Computed values

We ran GGA-PBE on InP and found that its unit cell volume is 211.6 Å³ and its number of atoms in the cell is 8.